Simulation summary

| formula | symmetry | system | method | remark | acceptor level (0/-1) above E_v [eV] | acceptor level (0/-1) below E_c [eV] | experimental value |
|---|---|---|---|---|---|---|---|
| magnesium oxide | Fm-3m | Li on the Mg site | r2SCAN with HSE06 band edges | further charges may be stable | 1.22 | 5.33 | MgO (Fm-3m): defect level above the valence band 0.6 eV (for Li, acceptor on Mg site, hole release energy) |